compound  symmetry  theory  result
trigonal WNbS3Te  P3m1  r²SCAN+D3(BJ)  unit-cell volume (6 atoms) 121.7 Å³; volume per atom 20.28 Å³
rhombohedral Ru3CoSb9Te3  R3  r²SCAN  cell volume (hexagonal axes, 48 atoms) 1199 Å³
Th3P4-type hafnium(IV) nitride  -  PET-MAD-S 1.6 (machine-learned potential)  unit cell volume (Z = 4) 302.7 Å³
NbPtS4  P2/m  HSE06+D3(BJ)  cell volume 110.4 Å³; number of formula units Z 1
tetragonal AlNi12P3  P4/mmm  SevenNet-0 (machine-learned potential)  volume of the unit cell (Z = 1) 170.2 Å³; volume per atom 10.64 Å³
tetragonal BiGa32As8P23  P-42m  r²SCANh  cell volume 1346 Å³; number of atoms in the cell 64
RuNiRh  I4mm  TM  volume of the unit cell 75.91 Å³; number of atoms in the cell 6
triclinic Sn6Ge  P-1  r²SCAN  volume of the unit cell (Z = 4) 935.5 Å³
Ru3Co3Rh2  Pmm2  r²SCAN  unit-cell volume 101.7 Å³; number of atoms in the cell 8
orthorhombic Cu2Tl2SiSe4  Ibam  r²SCAN+rVV10  volume of the conventional unit cell (36 atoms) 833.4 Å³; volume per atom 23.15 Å³
trigonal tellurium  -  PBEsol  conventional cell volume 96.07 Å³; number of atoms in the cell 3; volume per atom 32.02 Å³
monoclinic PtCoSi2  P21  PBEsol  cell volume (8 atoms) 99.47 Å³
trigonal VBGe2  P3m1  PBEsol  cell volume V (Z = 1) 59.04 Å³; volume per atom 14.76 Å³
tetragonal ZnPt4Sc5  P4/mmm  MACE-MPA-0 (machine-learned potential)  volume of the unit cell (10 atoms) 180.0 Å³
hexagonal Fe5ZrGe  P63/mmc  r²SCAN  unit cell volume 192.9 Å³; number of formula units Z 2
Ba3CeZrS6  R-3c  r²SCAN+rVV10  volume of the unit cell (hexagonal axes) 1787 Å³; number of formula units Z 6
monoclinic Mg5Cd3S5Se3  Cm  PBE  unit cell volume 816.0 Å³; number of atoms in the cell 32
monoclinic C3H8N4O2  P21/c  r²SCAN+rVV10  cell volume V (68 atoms) 567.1 Å³
monoclinic Ni4Pt3Co  C2  EAM (force field)  volume of the conventional unit cell 193.5 Å³; number of formula units Z 2
C15 ZrV2  Fd-3m  r²SCAN  unit cell volume 394.1 Å³; number of formula units Z 8
CsLaP4O12  P21  LAK  conventional cell volume 592.9 Å³; number of formula units Z 2
In2GaBSb2As2  Pmm2  PBEsol  unit-cell volume 203.4 Å³; number of formula units Z 1; volume per atom 25.42 Å³
tetragonal CoTi  P4/nmm  PBEsol  volume of the unit cell 51.93 Å³; number of atoms in the cell 4
monoclinic Zn2MgCl6  C2/m  rVV10  unit cell volume (Z = 2) 393.8 Å³
tetrafluoromethane phase II  -  rVV10  unit-cell volume (20 atoms) 251.2 Å³
monoclinic V2Fe2O7  C2/m  r²SCAN+U  cell volume (Z = 2) 270.6 Å³
trigonal Hf2N2S  P-3m1  PET-OMAD-S (machine-learned potential)  cell volume (Z = 1) 69.55 Å³; volume per atom 13.91 Å³
orthorhombic Be3PbS3Se  Pmm2  LDA  volume of the conventional unit cell (8 atoms) 144.7 Å³
tetragonal Pt5W  P4/mmm  EAM (force field)  unit cell volume (6 atoms) 92.78 Å³
natrotantite (Ta4Na2O11)  -  RPBE  unit cell volume (hexagonal axes, Z = 6) 1284 Å³
cubic InAuPtMg  F-43m  r²SCAN  unit cell volume (Z = 4) 280.6 Å³; volume per atom 17.54 Å³
Gd2S3-type scandia  -  HSE06  volume of the unit cell (Z = 4) 206.2 Å³; volume per atom 10.31 Å³